With r2SCAN meta-GGA, we obtain for Cd2O8Ti3 [C2/m] an average Bader charge of Cd of 1.40 e, an average Bader charge of Ti of 2.32 e and an average Bader charge of O of -1.22 e.
With optPBE-vdW, we obtain for CaCoNiSi2 [I-4m2] (constrained to the CaCoNiGe2 lattice) a magnetic moment of 0.2 Bohr magnetons per atom.
Calculations on Ga3Ge2NbO14Sr3 [P321] (T = 600 K) with r2SCAN meta-GGA yield a frequency at which the normalised accumulated lattice thermal conductivity for 100 nm crystallites reaches 50% of 59 cm⁻¹ and a frequency at which the normalised accumulated lattice thermal conductivity for 100 nm crystallites reaches 90% of 313 cm⁻¹.
Calculations on a (101) film of Ti3MoCo2 (about 9 Å thick ({310} on the underlying cubic axes), with Ir for the outermost Co) with DFT (PBEsol) yield an average nearest-neighbor distance of 2.514 Å, a vertical height h between the lowest and highest atoms of 7.369 Å and a substituent–host NN distance in the slab of 2.473 Å.
With r2SCAN+U, we obtain for RbMnF4 [P21/c] (at 300 K) a single-grain lattice thermal conductivity κl (a axis, 100 nm grain) of 0.69 W/m-K, a b-axis κph within one 100 nm crystallite of 1.1 W/m-K and a lattice thermal conductivity along the c axis within a single 100 nm grain of 1.2 W/m-K.
With r2SCAN meta-GGA, we obtain for B6RhSc2 [Pbam] a Vzz(Rh) of -3.66 ×10²¹ V/m² and an EFG asymmetry parameter η at the Rh site of 0.32.
Calculations on Co2IrO9Sr3 [C2] with r2SCAN+U yield a second-order elastic constant C11 of 250 GPa, a second-order elastic constant C12 of 105 GPa, a second-order elastic constant C13 of 87.5 GPa, a second-order elastic constant C22 of 257 GPa, a second-order elastic constant C23 of 105 GPa and a second-order elastic constant C33 of 261 GPa.
Calculations on Ag2AlCu2Ga2InSe4Te4 [C2] (+2% equibiaxial strain in (100)) with CHGNet 0.3.0 (machine-learned potential) yield a strain energy of 1.668 meV atom⁻¹ and an average of the two in-plane principal stresses (tension taken as positive) of 0.475 GPa.
With r2SCAN meta-GGA, we obtain for La2MgO4 [Cmce] a per-atom electron population of the occupied La(5d) states of 1.2, a normalized first moment of the occupied La 5d projected density of states about the VBM of -2.04 eV, a per-atom electron population of the occupied La(4f) states of 0.2, a normalized first moment of the occupied La 4f projected density of states about the VBM of -1.27 eV, a per-atom electron population of the occupied O(2p) states of 5.0 and a normalized first moment of the occupied O 2p projected density of states about the VBM of -1.51 eV.
Calculations on Y2PdGa [P21/m] with r2SCAN meta-GGA yield a per-atom electron population of the occupied Y(4d) states of 1.9, a band center ε_4d − EF of occupied Y states of -1.88 eV, a per-atom electron population of the occupied Pd(4d) states of 9.2, a band center ε_4d − EF of occupied Pd states of -3.40 eV, a per-atom electron population of the occupied Ga(4s) states of 1.2 and a band center ε_4s − EF of occupied Ga states of -6.22 eV.
With r2SCAN meta-GGA, we obtain for Tb2Cu(SO4)2(OH)4 [P21/c] a mean Tb on-site force constant of 224 N/m, a mean Cu on-site force constant of 242 N/m, a mean H on-site force constant of 277 N/m, a mean S on-site force constant of 1246 N/m and a mean O on-site force constant of 379 N/m.
With r2SCAN meta-GGA, we obtain for B2CaPt6 [P6/mmm] a rigidity modulus of 48.6 GPa, an elastic modulus of 134 GPa, a negative ratio of transverse to axial strain of 0.38, a mass per unit volume of 13.9 g/cm3, a bulk modulus B of 179 GPa and a universal elastic anisotropy (AU) of 4.5.
Calculations on AuCdLa [P-62m] with r2SCAN meta-GGA yield an optical reflectivity R at 450 nm of 51 %, an optical reflectivity R at 550 nm of 59 %, an optical reflectivity R at 633 nm of 64 % and an optical reflectivity R at 650 nm of 63 %.
With HSEsol, we obtain for dimanganese silicate (Mn2SiO4) [Pnma] a calculated minimum direct band gap of 3.68 eV.
Calculations on H6Rb3Rh [Fm-3m] (at a pressure of 3 GPa) with r2SCAN meta-GGA yield a conduction-band effective mass of 0.56 m₀.
With r2SCAN meta-GGA, we obtain for Al2AsGa3N4 [Cm] a calculated E_gap of 0.0 eV.